Simulation summary

PBEsol predicts that InSiCN (P3m1) has a Cp(300 K) of 67.12 J/(mol K), a S at 298.15 K of 61.68 J/(mol K) and an orientationally averaged refractive index in the long-wavelength limit of 2.704.

r²SCAN+rVV10 predicts that a-Te-As-Se-Ge (10 at.% As, 8 at.% Se and 6 at.% Ge, balance Te) (remark: a learned potential made the glass) has a vibrational entropy (300 K) of 5.93 k_B per atom and a zero-point vibrational energy of 18.6 meV per atom.

r2SCAN predicts that NbPd6Cu (P4/mmm, no. 123) has an energy above the hull (EAH) of 1 meV per atom, a cohesive energy per atom of 4.67 eV/atom, a density of states at the Fermi energy of 0.70 per eV per atom, a γ_band of 13.12 mJ/(mol K²) and a calculated density of 11.18 g cm⁻³.

r2SCAN predicts that BiNiSe (P213) has a heat capacity Cp at 300 K of 74.4 J/(mol K), a specific heat (300 K) of 0.215 kJ/(kg K) and an electronic heat capacity of 0.9 J/(mol K).

r2SCAN gives Sc6Pt5Ga (P2/m, no. 10) an energy above the hull (EAH) of 24 meV per atom, a cohesive energy per atom of 5.82 eV/atom, a density of states at the Fermi energy of 0.55 per eV per atom, a γ_band of 15.6 mJ/(mol K²), a calculated density of 10.15 g cm⁻³ and a SOC-corrected formation energy of -1.183 eV/atom.

r2SCAN gives BaAlGeH (P3m1, no. 156) a vibrational contribution to the entropy at 50 K of 13.6 J/(mol K), a vibrational contribution to the entropy at 100 K of 39.6 J/(mol K), a vibrational contribution to the entropy at 200 K of 79.6 J/(mol K), a vibrational contribution to the entropy at 298 K of 108.0 J/(mol K), a vibrational contribution to the entropy at 600 K of 165.6 J/(mol K) and a vibrational contribution to the entropy at 1000 K of 212.8 J/(mol K).

r2SCAN predicts that tetragonal Na3SbS4 has an isochoric molar heat capacity at 50 K of 69.6 J/(mol K), an isochoric molar heat capacity at 100 K of 129.6 J/(mol K), an isochoric molar heat capacity at 200 K of 172.0 J/(mol K), an isochoric molar heat capacity at 298 K of 185.6 J/(mol K), an isochoric molar heat capacity at 600 K of 196.0 J/(mol K) and an isochoric molar heat capacity at 1000 K of 198.4 J/(mol K).

r2SCAN predicts that Hf3CrCo8 (R3m, no. 160) has an energy above the hull (EAH) of 31 meV per atom, a cohesive energy per atom of 5.24 eV/atom, a density of states at the Fermi energy of 0.96 per eV per atom, a γ_band of 27.1 mJ/(mol K²), a calculated density of 11.03 g cm⁻³ and a SOC-corrected formation energy of -0.208 eV/atom.

PBEsol+DMFT gives Co3GaVSe8 (R3m) a γel of 20.40 mJ/(mol K²).

r2SCAN gives Y6Cu5 (Immm, no. 71) an energy above the hull (EAH) of 71 meV per atom, a cohesive energy per atom of 4.17 eV/atom, a density of states at the Fermi energy of 0.68 per eV per atom, a γ_band of 17.6 mJ/(mol K²) and a calculated density of 5.75 g cm⁻³.

r²SCAN+U predicts that Ag4NiF7 (P-1) has an energy above the hull (EAH) of 39 meV per atom, a density of states at the Fermi energy of 0.45 per eV per atom, a γ_band of 12.7 mJ/(mol K²) and a calculated density of 6.43 g cm⁻³.

PBEsol predicts that InAl2SbAs2 (P3m1, no. 156) has a lowest optical phonon frequency at Γ (imaginary shown as negative) of 43.85 1/cm, a mean coefficient of linear thermal expansion at T = 300 K of 4.077 ppm/°C, a CTE perpendicular to c at 300 K of 4.147 ppm/°C, an αc at 300 K of 3.937 ppm/°C, an overall Grueneisen parameter (T = 300 K) of 0.507 and a Cp(300 K) of 137.94 J/(mol K).